* trigonal Bi2Po3 (P-3m1): r2SCAN+D4 mass density 9.16 g/cm^3, decomposition energy (negative if stable) 10 meV/atom